Calculated properties

PbSrZr₂O₆ (space group P4/mmm) by DFT (PBE) -> conventional cell volume 146.1 Å³, number of atoms in the cell 10
AgZn₂GaS₄ (space group I4̄2m) by hybrid DFT (HSE06) -> conventional cell volume 333.3 Å³, number of formula units Z 2
Ga₆PSb₅ (space group Pmm2) by DFT (r2SCAN) -> conventional cell volume (Z = 1) 326.8 Å³, volume per atom 27.23 Å³
Ba₂SnTeO₆ (space group Fm3̄m) by r2SCAN+rVV10 -> conventional cell volume (40 atoms) 597.6 Å³, volume per atom 14.94 Å³
NbVSi (space group P4/nmm) by OFR2 -> conventional cell volume (Z = 2) 86.97 Å³, volume per atom 14.49 Å³
Ba(OH)I·4H₂O (space group P1̄) by r2SCAN+rVV10 -> conventional cell volume (32 atoms) 381.8 Å³
Na₆SeO₆ (space group R3̄) by DFT (r2SCAN) -> conventional cell volume (hexagonal axes, Z = 3) 481.3 Å³, volume per atom 12.34 Å³
TiSn₂S₃Se₃ (space group P3m1) by HSE06+D3(BJ) -> conventional cell volume 197.4 Å³, number of atoms in the cell 9
Ni₂Te₄Br (space group C2/m) by r2SCAN+rVV10 -> conventional cell volume (Z = 2) 344.8 Å³
LaThMnCuP₂O₂ (space group P4/nmm) by DFT (r2SCAN) -> conventional cell volume 269.1 Å³, number of atoms in the cell 16
Li₆NI₂Br (space group I4/m) by DFT (r2SCAN) -> conventional cell volume (Z = 2) 395.6 Å³, volume per atom 19.78 Å³
RaAgSb (space group P63/mmc) by r2SCAN+rVV10 -> conventional cell volume 198.7 Å³, number of atoms in the cell 6
InBN₂ (space group Cm) by DFT (r2SCAN) -> conventional cell volume (16 atoms) 181.6 Å³
TiMoRu₂P₂ (space group P2₁/m) by DFT (r2SCAN) -> conventional cell volume (12 atoms) 163.1 Å³
Zn₃Sn(CN₂)₄ (space group C2) by DFT (r2SCAN) -> conventional cell volume 438.7 Å³, number of formula units Z 2
Ca3SnSe4 (space group Cmmm) by PET-OMAD-S (machine-learned potential) -> conventional cell volume (16 atoms) 412.8 Å³
Fe3CoAl4 (space group P4/mmm) by DFT (r2SCAN) -> conventional cell volume (Z = 1) 98.00 Å³, volume per atom 12.25 Å³
HfRhZn2 (space group Cmm2) by PET-MAD-S 1.6 (machine-learned potential) (remark: doubtful: it relaxed to a cell whose proportions differ from the given one's by over 8%) -> conventional cell volume 127.5 Å³, number of formula units Z 2, volume per atom 15.94 Å³
CdAs₂O₆ (space group P3̄1m) by DFT (PBEsol) -> conventional cell volume 100.8 Å³, number of formula units Z 1
Ti2GeSi3 (space group Pmma) by DFT (r2SCAN) -> conventional cell volume (12 atoms) 176.0 Å³
GaPOS₃ (space group P1) by DFT-LDA -> conventional cell volume (Z = 1) 117.5 Å³
laurite (RuS₂) by HSE06+D3 -> conventional cell volume 170.3 Å³, number of atoms in the cell 12, volume per atom 14.19 Å³
CdTlSb (space group Pnma) by r2SCAN+rVV10 -> conventional cell volume 344.2 Å³, number of formula units Z 4
C2N2S (space group Cmce) by HSE06+D3 -> conventional cell volume (40 atoms) 813.9 Å³